Q: What does r²SCAN give for Cr2TiSe4 (C2/m)?
A: The elastic constant (C11) is 116 GPa, the elastic constant (C12) is 38.1 GPa, the elastic constant (C13) is 46.4 GPa, the elastic constant (C22) is 141 GPa, the elastic constant (C23) is 48.2 GPa and the elastic constant (C33) is 140 GPa.

Task: estimate the r²SCAN result for NiRhPd2 (Cm).
Answer: elastic constant (C46) 23.7 GPa

Task: estimate the r²SCAN result for ScHfAg (Cmcm).
Answer: elastic constant (C44) 19.8 GPa, elastic constant (C55) 39.5 GPa and elastic constant (C66) 47.1 GPa

Q: What does r2SCAN+U+rVV10 give for gamma-FeO(OH) (Cmc21)?
A: The elastic constant (C44) is 71.6 GPa, the elastic constant (C55) is 73.7 GPa and the elastic constant (C66) is 18.3 GPa.

Task: estimate the r²SCAN result for TiMo5 (Cmmm).
Answer: elastic constant (C11) 383 GPa, elastic constant (C12) 149 GPa, elastic constant (C13) 207 GPa, elastic constant (C22) 429 GPa, elastic constant (C23) 148 GPa and elastic constant (C33) 383 GPa

Q: What does r²SCAN give for Sr2AgGa2 (C2/m)?
A: The elastic constant (C44) is 24.6 GPa, the elastic constant (C55) is 17.5 GPa, the elastic constant (C66) is 23.1 GPa, the elastic constant (C15) is -12.0 GPa, the elastic constant (C25) is -1.3 GPa and the elastic constant (C35) is -3.6 GPa.

Task: estimate the r²SCAN result for Y3ScO6 (Cmc21).
Answer: elastic constant (C44) 55.3 GPa, elastic constant (C55) 57.1 GPa and elastic constant (C66) 32.6 GPa

Q: What does r²SCAN give for TiTa3Nb (C2/m)?
A: The elastic constant (C44) is 45.9 GPa, the elastic constant (C55) is 44.1 GPa, the elastic constant (C66) is 49.6 GPa and the elastic constant (C35) is -10.1 GPa.